Compound & Space group & Case & Functional & Remark & Result \\
\hline
CuLuOS & P4/nmm & - & r2SCAN meta-GGA & - & field gradient Vzz (Lu) 18.5 ×10²¹ V/m²; field gradient's asymmetry (Lu) 0.00; quadrupole coupling size (Lu) 1564 MHz; highest NQR line (Lu) 335 MHz; field gradient Vzz (Cu) -0.38 ×10²¹ V/m²; field gradient's asymmetry (Cu) 0.00 \\
Zr$_6$C$_5$ & C2/m & - & r²SCAN with the coupling to phonons & - & Sommerfeld coefficient γ in r2SCAN 7.75 mJ/(mol K²) \\
Ca$_8$N$_4$S & F$\bar{4}$3m & at 300 kelvin & r2SCAN meta-GGA & - & frequency below which heat is carried in 100 nm grains (50%) 65 cm-1; frequency below which heat is carried in 100 nm grains (90%) 184 cm-1 \\
In2TiF6 & P-3m1 & +1.6% uniaxial strain along [1-100] & WC & - & energy relative to the unstrained cell 0.142 meV/atom; uniaxial stress, positive in tension 0.219 GPa \\
Sn$_3$CdCs$_2$Se$_8$ & P2$_1$2$_1$2$_1$ & Cd-site Li & HSE06 hybrid DFT & further charges may be stable & transition level above valence band (0/-1) 0.62 eV; transition level below conduction band (0/-1) 1.40 eV \\
Li2CuAs & P63/mmc & electrons & r²SCAN + SOC & The undoped crystal's own electrons and holes change the coefficient by 10 μV/K or more up to 10²⁰ per cm³ at 300 K, up to 10²⁰ at 600 K and up to 10²¹ at 900 K, and the second set's often at heavier doping and lower temperature too. Those values, of which some even have their sign reversed, hang on the overlap, and on giving electrons and holes the same relaxation time. r2SCAN can close a real gap. HSE06 gives these bands no gap & Seebeck coefficient at 600 K (doping 1e+18 per cm³) 35 μV/K; Seebeck coefficient at 600 K (doping 1e+19 per cm³) 35 μV/K; Seebeck coefficient at 600 K (doping 1e+20 per cm³) 34 μV/K; Seebeck coefficient at 600 K (doping 1e+21 per cm³) -19 μV/K \\
Fe$_2$Mn$_3$Ge$_3$ & Fmmm & - & DFT (PBEsol) & - & energy of mixing from Mn5Ge3 and Fe5Ge3 in the Im-3m structure -28.48 meV/atom; shear modulus (Hill average) 112.6 GPa; Young's modulus (Hill average) 289.8 GPa; highest zone-centre vibration of the computed cell 325.9 cm⁻¹; Poisson's ratio (Hill average) 0.287; longitudinal speed of sound in a polycrystal 6.471 km/s \\
HoRe2 & P63/mmc & - & r2SCAN meta-GGA & - & percent change of axes for 1 percent of volume (a) 0.33; percent change of axes for 1 percent of volume (c) 0.34 \\
Sn$_2$MgO$_5$ & Cmcm & missing Sn atom & r²SCAN with HSE06 band edges & further charges may be stable & transition level above valence band (-2/-3) 2.73 eV; transition level below conduction band (-2/-3) 0.87 eV \\
AuCa$_2$SrBa & P4/mmm & - & r2SCAN meta-GGA & - & reflectance (450 nm) 58 %; reflectance (550 nm) 60 %; reflectance (633 nm) 67 %; reflectance (650 nm) 68 % \\
AlB2-type TaB$_2$ & P6/mmm & (0001)-oriented surface, Ta-terminated, with 2 B beneath and, on the other side, terminated by 2 B, with Ta beneath & r2SCAN meta-GGA & - & mean surface energy 2.60 J/m²; mean tensile surface stress averaged over directions 1.9 N/m \\
Sc$_3$AsS$_2$Se$_4$ & Cm & uniaxial strain ∥ [010]: +1.5% & r²SCAN+D3(BJ) & without LO-TO splitting & top optical phonon 325 cm-1 \\
orthorhombic perovskite ScTbO$_3$ & - & at 600 kelvin & r2SCAN meta-GGA & - & lattice thermal conductivity (a) 1.9 W/(m K); lattice thermal conductivity (b) 1.9 W/(m K); lattice thermal conductivity (c) 2.1 W/(m K) \\
C$_8$H$_8$N$_2$O$_2$ & P$\bar{1}$ & - & r²SCAN+rVV10 & - & electron mass (at 10° from [10−1]) 0.93 m_e; electron mass (at 10° from the normal to the ac plane) 4.7 m_e; electron mass (at 7° from [101]) 8.5 m_e \\
Pb$_3$Na$_2$Cl$_8$ & C2/m & - & r²SCAN+rVV10 & - & electron mass (along b) 0.45 m_e; electron mass (at 5° from c) 0.57 m_e; electron mass (at 5° from the normal to the bc plane) 1.9 m_e \\
Pd$_6$MnCr & P4/mmm & - & PET-OMat-S (machine-learned potential) & - & lowest optical phonon at the zone centre (negative if imaginary) 91.54 cm⁻¹ \\
hexagonal MoN(10$\bar{1}$0) deposited on tetragonal PrSF(001) & - & - & r²SCAN+rVV10 & - & shortest distance across 2.52 Å; interface dipole -0.482 eV \\
Cu$_3$RbS$_2$ & C2/m & - & r²SCAN shifted to the HSE06 gap & - & calculated onset above band gap 0.13 eV; onset of direct absorption at 10 per μm 2.84 eV; direct absorption at 589 nm 2.7 per μm; efficiency of an ideal solar cell 0.5 μm thick by direct absorption 25.8 % \\
K$_{2}$TiO$_{3}$ & Cmce & interstitial He & r2SCAN meta-GGA & - & change of the cell's net moment with one He atom added 0.00 μB \\
Pu$_2$LaNa$_3$S$_6$ & C2/m & - & r2SCAN meta-GGA & - & magnetisation 0.40 T \\
orthorhombic Ag₂BaSnSe₄ (010) with a cubic ScPt (110) overlayer & - & - & r²SCAN+rVV10 with HSE06 band edges & this method failed a lab check: a barrier's change between two metals on one substrate & electron barrier 0.307 eV; hole barrier 0.566 eV \\
LaHBr2 & P63/mmc & - & HSE06 hybrid DFT & - & calculated least direct gap 4.90 eV; calculated band gap with spin-orbit coupling 4.88 eV \\
C12H6Cl2N4O5 & P-1 & - & r²SCAN+rVV10 & - & electron mass (along [110]) 4.0 m_e; electron mass (at 17° from [1−11]) 5.7 m_e \\
LaAlGe & I41md & dilute As solute & r2SCAN meta-GGA & it replaces Ge; with a chemical potential of -1.18 eV for the replaced atom & heat of solution from its element -1.39 eV \\